Calculated properties

| crystal | space group | functional | result |
|---|---|---|---|
| LaRu2P | Cmcm, orthorhombic | r2SCAN | unit cell volume 291.8 Å³; number of atoms in the cell 16 |
| Sc2AlInO6 | R3 | PBE | cell volume (hexagonal axes) 342.6 Å³; number of atoms in the cell 30 |
| In7As2Sb5 | R3m | r2SCAN | volume of the unit cell (hexagonal axes, Z = 3) 1398 Å³; volume per atom 33.29 Å³ |
| Li2CaBeN2 | P2_1/c, monoclinic | r2SCANh | cell volume V (12 atoms) 149.5 Å³ |
| AgIn2AsTe2 | I-4m2, tetragonal | r2SCAN+rVV10 | cell volume V (12 atoms) 378.8 Å³ |
| In3Ga2As2P3 | R3m, rhombohedral | r2SCAN+SOC | unit cell volume (hexagonal axes) 736.6 Å³; number of formula units Z 3 |
| CsVO3 | Pbcm, orthorhombic | PBEsol | conventional cell volume (Z = 4) 379.4 Å³ |
| SrMnIn3 | Pm-3m, cubic | PBEsol | conventional cell volume (5 atoms) 128.8 Å³ |